formula, symmetry, method, result
Cd5S3SeTe, R3m, Stillinger-Weber (force field), lowest optical phonon at the zone centre (negative if imaginary) 41.82 cm⁻¹
monoclinic Zn3TeO6, C2/c, r²SCAN, energy above hull 0.0 meV/atom; cohesive energy 3.85 eV/atom; density 6.07 g/cm³; formation energy with spin-orbit coupling -1.465 eV/atom
monoclinic Na3CrO4, P2_1, r2SCAN+U, Curie temperature 4.4 K; mean field temperature 6.3 K; Curie Weiss temperature 6.3 K; magnon bandwidth 7.0 meV; spin wave stiffness 12 meV Å²; exchange stiffness 0.04 pJ/m
V3Zn2N, P4132, r²SCAN, density 7.13 g/cm³; energy above competing phases -40 meV/atom; cohesive energy 4.27 eV/atom; states at Fermi level 0.27 per eV per atom